With r2SCAN, we obtain for glaserite-type Cs1.5Na0.5MoO4 a mean on site force constant (Cs) of 39 N/m, a mean on site force constant (Na) of 28 N/m, a mean on site force constant (Mo) of 978 N/m and a mean on site force constant (O) of 237 N/m. Calculations on monoclinic LuCu2O4 (C2/c, No. 15) with r2SCAN yield a mean on site force constant (Lu) of 199 N/m, a mean on site force constant (Cu) of 322 N/m and a mean on site force constant (O) of 209 N/m. Calculations on Zn3Ga2Se6 (R3) with r2SCAN yield a mean on site force constant (Zn) of 100 N/m, a mean on site force constant (Ga) of 152 N/m and a mean on site force constant (Se) of 134 N/m. Calculations on rhombohedral Ba3FeRhO6 (R-3c, No. 167) with r2SCAN+U yield a mean on site force constant (Ba) of 114 N/m, a mean on site force constant (Fe) of 189 N/m, a mean on site force constant (Rh) of 486 N/m and a mean on site force constant (O) of 147 N/m.